Task: estimate the r²SCAN+rVV10 result for Rb2PtSe2 [#71] (evaluated at temperature T = 300 K).
Answer: median speed of the phonons responsible for heat conduction along the hardest heat-flow direction 1.1 km/s and median lifetime of heat-carrying phonons along the direction of lowest thermal conductivity 13 ps